DFT results

Q: What does r2SCAN+rVV10 give for HSeF (P1)?
A: The solar energy absorption of an opaque layer is 66 %, the spectral extent of optical hyperbolicity is 0.70 eV and the average interband ε₂ between 800 and 2500 nm is 12.